Computed values

r²SCAN with the gap of G0W0@r²SCAN, with independent particles run on orthorhombic perovskite NdO₃Sc, gap: G0W0, wavelength: 193, period: 100, width: 30, height: 150 finished: real part of the film's complex refractive index at 193 nm = 2.45, film k at 193 nm = 0.00